First-principles data

the RPA on formation and cohesion (on r²SCAN's orbitals) gives SnBa2 [Fm-3m, #225] a RPA atomization energy per atom of 2.96 eV/atom.
DFT-r2SCAN predicts that ZnRhY [P-62m, #189] has an interband part of Im ε(ω) at a photon energy of 0.5 eV of 72, an interband part of Im ε(ω) at a photon energy of 0.75 eV of 39, an interband part of Im ε(ω) at a photon energy of 1 eV of 47, an interband part of Im ε(ω) at a photon energy of 1.25 eV of 39, an interband part of Im ε(ω) at a photon energy of 1.5 eV of 26 and an interband part of Im ε(ω) at a photon energy of 2 eV of 19.